- Pb2YSbO6 [C2/c]: DFT (PBE) unit cell volume (Z = 4) 596.0 Å³, volume per atom 14.90 Å³
- Cu2AlGaO4 [P-6m2]: MACE-MPA-0 (machine-learned potential) unit cell volume 173.8 Å³, number of atoms in the cell 16
- Mn₆Y₂O₉ [P3̄1m]: r2SCAN+U unit cell volume 210.6 Å³, number of formula units Z 1
- Zn₂MgTe₃ [I4̄m2]: MACE-MPA-0+D3(BJ) (machine-learned potential) unit cell volume 361.5 Å³, number of formula units Z 2
- In₂NiIr₅C₂ [P4/mbm]: DFT (PBE) unit cell volume (Z = 2) 271.2 Å³
- TiZrSi [P4/nmm]: MACE-MPA-0 (machine-learned potential) unit cell volume (6 atoms) 106.7 Å³, volume per atom 17.78 Å³
- U₄B₃C₅ [Pmm2]: r2SCAN meta-GGA unit cell volume 143.3 Å³, number of atoms in the cell 12
- Bi₂In₆Ca₃Sb [C2/m]: r2SCAN+SOC unit cell volume 666.9 Å³, number of atoms in the cell 24, volume per atom 27.79 Å³